Simulation summary

r²SCAN run on Sr2BiGaO6 (space group I4/m), (110) surface, ending in half a plane of Sr2O2 over O finished: perpendicular relaxation of the outermost strontium atoms away from the slab's central plane = -0.28 Å, perpendicular relaxation of the outermost oxygen atoms away from the slab's central plane = 0.07 Å